| Crystal | Symmetry | Theory | Result |
|---|---|---|---|
| rhombohedral Sc2Ni3Ir | #166 | DFT (r2SCAN) | conventional cell volume (hexagonal axes, 18 atoms) 254.9 Å³ |
| hcp Mg | - | SevenNet-l3i5 (machine-learned potential) | unit cell volume (2 atoms) 45.83 Å³ |
| tetragonal Ti2W2IrCu3 | #107 | MACE-MPA-0 (machine-learned potential) | cell volume V (Z = 2) 230.6 Å³ |
| orthorhombic Cu2AuPSe4 | #31 | DFT (r2SCAN) | unit cell volume 345.3 Å³; number of atoms in the cell 16; volume per atom 21.58 Å³ |
| alpha-ZrNCl | Pmmn | PET-OMAD-S+D3(BJ) (machine-learned potential) | unit-cell volume 110.7 Å³; number of atoms in the cell 6; volume per atom 18.45 Å³ |
| orthorhombic SrBiO2I | #63 | DFT (r2SCAN) | unit-cell volume (Z = 4) 466.8 Å³; volume per atom 23.34 Å³ |
| BiIrO3 | P21/m | r2SCAN+rVV10 | cell volume (50 atoms) 662.5 Å³; volume per atom 13.25 Å³ |
| tetragonal KNaSnSb2 | #119 | HSEsol | cell volume V 318.5 Å³; number of atoms in the cell 10 |
| trigonal BaSr5N3H3 | #157 | PET-OMAD-S (machine-learned potential) | unit cell volume 235.0 Å³; number of formula units Z 1; volume per atom 19.59 Å³ |
| monoclinic Au5Ga2Sn2 | #12 | DFT (r2SCAN) | cell volume 389.5 Å³; number of formula units Z 2 |
| Al5P4As | I-4 | DFT-PBEsol | cell volume V 418.1 Å³; number of formula units Z 2 |
| orthorhombic Ni3Fe | #59 | SevenNet-0 (machine-learned potential) | unit cell volume (Z = 2) 87.78 Å³ |
| monoclinic CrV2O7 | #5 | r2SCAN+U | unit cell volume 254.4 Å³; number of atoms in the cell 20; volume per atom 12.72 Å³ |
| RbBiS2 | R-3m | PET-OMat-S (machine-learned potential) | unit cell volume (hexagonal axes, Z = 3) 352.8 Å³; volume per atom 29.40 Å³ |
| ZrNbCN | P3m1 | DFT-PBE | cell volume V (Z = 1) 46.85 Å³ |
| hexagonal DyRu3B2 | #191 | DFT (r2SCAN) | volume of the unit cell 78.12 Å³; number of formula units Z 1 |